Simulation summary

We ran DFT-r2SCAN on Ni₆GeSb [P4/mmm] and found that its hull distance is 24 meV/atom, its atomisation energy per atom is 4.45 eV per atom, its density of states at the Fermi level is 0.45 per eV per atom, its γ_band is 8.56 mJ/(mol K²), its theoretical density is 9.62 g/cm^3 and its heat of formation with spin-orbit effects included is -0.160 eV per atom.
We ran r2SCAN+rVV10 on Pd2IrTe6 [C2/m] and found that its hull distance is 72 meV/atom, its atomisation energy per atom is 3.78 eV per atom, its density of states at the Fermi level is 0.40 per eV per atom, its γ_band is 8.37 mJ/(mol K²), its theoretical density is 8.07 g/cm^3 and its heat of formation with spin-orbit effects included is -0.277 eV per atom.
We ran DFT-r2SCAN on VNi14Rh [Amm2] and found that its hull distance is 55 meV/atom, its atomisation energy per atom is 4.72 eV per atom, its density of states at the Fermi level is 1.15 per eV per atom, its γ_band is 43.5 mJ/(mol K²) and its theoretical density is 9.27 g/cm^3.
We ran DFT-r2SCAN on FeAl3Si2 [Pbcn] and found that its hull distance is 16 meV/atom, its atomisation energy per atom is 4.28 eV per atom, its density of states at the Fermi level is 0.29 per eV per atom, its γ_band is 4.14 mJ/(mol K²) and its theoretical density is 3.76 g/cm^3.
We ran DFT-r2SCAN on intermetallic HfTi₄Bi [C2/m] and found that its hull distance is 9 meV/atom, its atomisation energy per atom is 4.69 eV per atom, its density of states at the Fermi level is 0.64 per eV per atom, its γ_band is 9.06 mJ/(mol K²), its theoretical density is 8.30 g/cm^3 and its heat of formation with spin-orbit effects included is -0.104 eV per atom.
When rhodium zirconium telluride (Rh₂ZrTe₃) [P2₁/m] is calculated with r2SCAN+rVV10, the hull distance is 115 meV/atom, the atomisation energy per atom is 4.80 eV per atom, the density of states at the Fermi level is 0.68 per eV per atom, the γ_band is 9.66 mJ/(mol K²), the theoretical density is 7.63 g/cm^3 and the heat of formation with spin-orbit effects included is -0.604 eV per atom.
We ran DFT-r2SCAN on Ti3V3C [Fd-3m] and found that its hull distance is 115 meV/atom, its atomisation energy per atom is 5.32 eV per atom, its density of states at the Fermi level is 0.98 per eV per atom, its γ_band is 16.17 mJ/(mol K²) and its theoretical density is 5.33 g/cm^3.
We ran DFT-r2SCAN on intermetallic ScTi₅In₆ [Immm] and found that its hull distance is 0.0 meV/atom, its atomisation energy per atom is 3.80 eV per atom, its density of states at the Fermi level is 0.41 per eV per atom, its γ_band is 11.5 mJ/(mol K²) and its theoretical density is 6.82 g/cm^3.